Simulation summary

Task: estimate the DFT-PBEsol result for gallium aluminum nitride (GaAl$_{2}$N$_{3}$) (I-4m2, no. 119).
Answer: volume of the unit cell (12 atoms) 129.3 Å³ and volume per atom 10.77 Å³

Task: estimate the DFT-r2SCAN result for hexagonal-diamond germanium (P6$_{3}$/mmc, no. 194).
Answer: volume of the unit cell (4 atoms) 91.44 Å³ and volume per atom 22.86 Å³

Task: estimate the PET-OMAD-S (machine-learned potential) result for lanthanum platinum silicide (La$_{2}$PtSi$_{3}$) (Imm2, no. 44).
Answer: volume of the unit cell (Z = 2) 252.4 Å³

Q: What does MACE-MPA-0 (machine-learned potential) give for HfAg intermetallic (P4/nmm, no. 129)?
A: The volume of the unit cell is 77.56 Å³, the number of formula units Z is 2 and the volume per atom is 19.39 Å³.